1. CoCu2Al8 in C2/m, (001) surface, 5.0 Å film: DFT-PBEsol surface energy 1.2 J/m²
2. monoclinic Ag₂Mo₅ in No. 12: DFT-PBEsol density of states within about 0.2 eV of the Fermi level 0.783 states/eV per atom
3. BeZnSi2As4 in P-42c: DFT-r2SCAN electronic permittivity by r2SCAN 10.44
4. monoclinic Y₂GeO₅ in No. 14, holes: r2SCAN + spin-orbit coupling Seebeck coefficient at 900 K (doping 1e+18 per cm³) 789 μV/K, Seebeck coefficient at 900 K (doping 1e+19 per cm³) 591 μV/K, Seebeck coefficient at 900 K (doping 1e+20 per cm³) 392 μV/K, Seebeck coefficient at 900 K (doping 1e+21 per cm³) 192 μV/K
5. monoclinic Bi₃SbS₆(201) surface in No. 11: r2SCAN+rVV10 surface energy 0.4 J/m²
6. RbIO4 in I41/a, O vacancy: DFT-HSE06 (remark: further charges may be stable) transition level above valence band (+1/0) 0.98 eV, transition level below conduction band (+1/0) 3.58 eV
7. m-HfO₂, complex of a substitutional W impurity at the Hf site and a Hf vacancy defect: DFT-HSE06 (remark: the host may rearrange around W_Hf–v_Hf(+1); W_Hf–v_Hf can rearrange into a lower defect) transition level above valence band (+1/-2) 1.55 eV, transition level below conduction band (+1/-2) 4.14 eV
8. monoclinic Au₂RbK₃P₂ in No. 6: r2SCAN+SOC volume 29 Å³ per atom
9. monoclinic AlInBeTe₂Se₂ in No. 5: DFT-r2SCAN formation energy -0.7 eV per atom
10. α-W₂La₂O₉, W antisite on the La site, 2i site at (0.12, 0.41, 0.27): r2SCAN with HSE06 band edges unpaired electrons (charge +3) 0.00, unpaired electrons (charge +2) 1, unpaired electrons (charge -2) 1
11. tetragonal PtSrSi₃ in No. 107: DFT-r2SCAN colour CIELAB (L*) 74, colour CIELAB (a*) 7, colour CIELAB (b*) 2, colour CIELAB (C*) 7
12. monoclinic Mn₅Mo in No. 12: DFT-PBEsol mean distance from the Mn site to its first shell of neighbours 2.603 Å
13. tetragonal Al₂Ta in No. 129: DFT-r2SCAN volume 17 Å³ per atom
14. tetragonal Bi₂CdSr in No. 139: r2SCAN+rVV10 net magnetic moment 0.0 μB per atom
15. MnS2 in C2/m: DFT-HSE06 theoretical least direct gap 1.13 eV
16. P63/mmc BN(0001) on P21 Te2O5(100): r2SCAN+rVV10 work of separation 0.172 J/m², shortest distance across 2.57 Å, interface dipole -0.528 eV
17. 2H-WS2 in P63/mmc, vacancy of S next to a vacancy of S: DFT-HSE06 binding energy (positive if they attract) (v_S(0) + v_S(0) → v_S–v_S(0)) 0.19 eV, binding energy (positive if they attract) (v_S(-1) + v_S(0) → v_S–v_S(-1)) 0.29 eV
18. orthorhombic MoLi₃O₄ in No. 59: DFT-HSE06 sizes of the largest moments within atomic spheres (Mo) 0.43 μB
19. hexagonal Pt₆BaB₂ in No. 191: DFT-r2SCAN reflectance (450 nm) 49 %, reflectance (550 nm) 46 %, reflectance (633 nm) 44 %, reflectance (650 nm) 45 %
20. monoclinic CdAg₂GeTeSe₃ in No. 8, Se antisite on the Te site, at the chemical potential limit most favorable to the defect: r2SCAN+rVV10 with HSE06 band edges formation energy with Fermi level in mid gap -0.08 eV
21. tetragonal Ga₂AgMgCa in No. 119: DFT-r2SCAN unscreened plasma energy of free electrons 6.06 eV, least unscreened plasma energy over polarisations 5.50 eV, lowest plasmon 12.18 eV, plasmonic quality −ε1/ε2 at 633 nm 0.27, sunlight absorbed by an opaque piece 33 %, daylight through a 10 nm film 31 %
22. AgMg2AlS4 in I-42m, electrons: r2SCAN + spin-orbit coupling Seebeck coefficient at 900 K (doping 1e+18 per cm³) -470 μV/K, Seebeck coefficient at 900 K (doping 1e+19 per cm³) -276 μV/K, Seebeck coefficient at 900 K (doping 1e+20 per cm³) -115 μV/K
23. tetragonal CuLaSb₂ in No. 129: r2SCAN+rVV10 field gradient Vzz (La) 1.19 ×10²¹ V/m², field gradient's asymmetry (La) 0.00, quadrupole coupling size (La) 5.95 MHz, highest NQR line (La) 1.28 MHz, field gradient Vzz (Cu) -0.16 ×10²¹ V/m², field gradient's asymmetry (Cu) 0.00
24. hexagonal InZrHf in No. 194: DFT (LDA) formation energy -0.3 eV per atom